| compound | space group | theory | remark | result |
|---|---|---|---|---|
| Co2Pt | Pnma | DFT-PBEsol | - | total magnetic moment 3.82 μB/formula unit |
| CaY3ZnInSe8 | R3m | r²SCAN+rVV10 | - | total magnetic moment 0.00 μB per formula unit |
| HfOsSi | P4/nmm | DFT-r2SCAN | - | magnetic moment 0.00 μB per formula unit |
| SmCu2Sn2 | P4/nmm | DFT-r2SCAN | other calculations of this phase find no net moment | total magnetic moment 5.78 μB per formula unit |